First-principles data

When In2BiAs [P-4m2] is calculated with LDA, the unit cell volume is 129.4 Å³ and the number of atoms in the cell is 4. When YCoC2 [Cc] is calculated with r2SCAN, the unit cell volume (Z = 4) is 191.5 Å³. When AgTe [Fm3̄m] is calculated with r2SCAN, the unit cell volume is 197.5 Å³, the number of atoms in the cell is 8 and the volume per atom is 24.69 Å³. When Ru₂Co₂Zn₂SiGe [P4̄m2] is calculated with PET-OMat-S (machine-learned potential), the unit cell volume is 100.1 Å³, the number of atoms in the cell is 8 and the volume per atom is 12.52 Å³. We ran r2SCAN+rVV10 on vanadium triiodide [P6₃/mcm] and found that its unit cell volume (Z = 2) is 280.7 Å³ and its volume per atom is 35.09 Å³. When MgRuIrSn [F4̄3m] is calculated with optB88-vdW, the unit cell volume (16 atoms) is 259.0 Å³ and the volume per atom is 16.19 Å³. We ran r2SCAN+U on Mg₅VO₆ [C2/m] and found that its unit cell volume (24 atoms) is 227.0 Å³ and its volume per atom is 9.460 Å³. We ran PBEsol on Cu₂InGaS₄ [I4̄2m] and found that its unit cell volume is 311.5 Å³ and its number of atoms in the cell is 16. We ran PBEsol on cadmium bromide [I4̄2d] and found that its unit cell volume is 409.1 Å³, its number of formula units Z is 4 and its volume per atom is 34.09 Å³. We ran PBE+U on Na₂BaV₂O₇ [Cmcm] and found that its unit cell volume (48 atoms) is 595.2 Å³. When CuSnAsSe [R3m] is calculated with SevenNet-l3i5 (machine-learned potential), the unit cell volume (hexagonal axes, Z = 3) is 301.5 Å³. When Nb4SiBi2 [I4/mcm] is calculated with PBEsol, the unit cell volume (28 atoms) is 543.8 Å³ and the volume per atom is 19.42 Å³. We ran rev-vdW-DF2 on Sb2SeTe2 [P2/m] and found that its unit cell volume (Z = 2) is 312.3 Å³ and its volume per atom is 31.23 Å³. When BaAu₂O₄ [I4₁/a] is calculated with r2SCAN, the unit cell volume is 430.1 Å³ and the number of atoms in the cell is 28. When HfZrTi₂Si₄ [Pm] is calculated with PBEsol, the unit cell volume is 126.1 Å³, the number of formula units Z is 1 and the volume per atom is 15.76 Å³. When AgCu₂Al₄ [R3̄m] is calculated with HISS, the unit cell volume (hexagonal axes, Z = 3) is 352.8 Å³. We ran PBE on otavite (cadmium carbonate) and found that its unit cell volume (hexagonal axes, Z = 6) is 359.4 Å³. We ran HSE06 on TiCoGe [Pnma] and found that its unit cell volume (12 atoms) is 161.1 Å³ and its volume per atom is 13.42 Å³. We ran rev-vdW-DF2 on BaP3 [P21/c] and found that its unit cell volume is 409.9 Å³ and its number of formula units Z is 4. We ran r2SCAN on WIrSi [Pnma] and found that its unit cell volume (Z = 4) is 169.4 Å³ and its volume per atom is 14.12 Å³. When KSc2Br6 [P-31m] is calculated with PET-OMat-S (machine-learned potential), the unit cell volume (Z = 1) is 317.3 Å³. When AcScHfO5 [Pbam] is calculated with r2SCAN, the unit cell volume is 462.4 Å³ and the number of formula units Z is 4. We ran r2SCAN on Ca3Au4Sn4 [Immm] and found that its unit cell volume (Z = 2) is 528.0 Å³. We ran r2SCAN on Zn3Sb4O6F6 [I-43m] and found that its unit cell volume is 544.5 Å³ and its number of atoms in the cell is 38. We ran MACE-MPA-0 (machine-learned potential) on Co2Cu2NiAl5 [P-1] and found that its unit cell volume is 244.4 Å³ and its number of atoms in the cell is 20. We ran r2SCAN on La₄Ga₂N [I4/mmm] and found that its unit cell volume (14 atoms) is 394.1 Å³. We ran PET-OMAD-S (machine-learned potential) on Bi3SbS3 [P21/m] and found that its unit cell volume (Z = 2) is 417.5 Å³. We ran MACE-MPA-0 (machine-learned potential) on Fe₃Co₂Mn [P3̄m1] and found that its unit cell volume (6 atoms) is 69.01 Å³. We ran r2SCAN+rVV10 on cubic cesium tin iodide [Pm3̄m] and found that its unit cell volume is 233.1 Å³ and its number of formula units Z is 1. When Ta₂Nb₂Ru₅Co [P1̄] is calculated with PBEsol (remark: doubtful: it relaxed to a cell whose proportions differ from the given one's by over 8%), the unit cell volume (20 atoms) is 295.6 Å³. We ran PET-OMat-S (machine-learned potential) on SrMgO₂ [I4₁/amd] and found that its unit cell volume is 223.4 Å³ and its number of atoms in the cell is 16. When YNbSe₄ [C2/c] is calculated with r2SCAN, the unit cell volume is 598.0 Å³ and the number of atoms in the cell is 24.